DFT results

CaMgZnAs2 [P-3m1, no. 164] by DFT-r2SCAN => net magnetization 0.00 μ_B/atom
rhombohedral double perovskite La2NiMnO6 by r2SCAN+U => density ρ 6.95 g/cm3
CsAg3S2 [C2/m, no. 12] by r2SCAN+rVV10 => density ρ 6.08 g/cm3, energy relative to the most stable decomposition products -16 meV/atom, cohesive energy (E_coh) 3.25 eV per atom
Y3O4Cl [P4/mmm, no. 123] by DFT-r2SCAN => volume 16.8 Å³ per atom
CuAu-type ZrHg by DFT (LDA) => heat of formation -0.35 eV per atom
BAl2As3 [P3m1, no. 156] by PET-OMAD-S (machine-learned potential) => elastic tensor component C44 38.48 GPa, VRH Poisson's ratio 0.268, empirically predicted hardness HV 6.543 GPa, polycrystalline P-wave velocity 5.815 km s⁻¹, transverse acoustic velocity vT in polycrystalline form 3.274 km s⁻¹, θD from elastic constants 400.7 K
VO(AsO4) [P4/n] by DFT-r2SCAN => ε_inf 4.45, min. optical phonon freq. 119 cm-1, top of the phonon spectrum at Γ with the LO–TO correction applied 1076 cm-1, maximum principal refractive index n_max 2.20, maximum principal value of the vanadium Born effective charge tensor 6.16 e
Sc2MnCo4Al [P4/mmm] by DFT-r2SCAN => density ρ 6.27 g/cm3, cohesive energy (E_coh) 4.52 eV per atom, total density of states (TDOS) at EF 0.49 per eV per atom